Computed values

Tl2Mn2VSe4 [C2/m] by r²SCAN → site-averaged Mn spin moment (incl. induced contributions) 4.67 μ_B, site-averaged V spin moment (incl. induced contributions) 2.76 μ_B
Gd6WO12 [R-3] by r²SCAN → site-averaged Gd spin moment (incl. induced contributions) 7 μ_B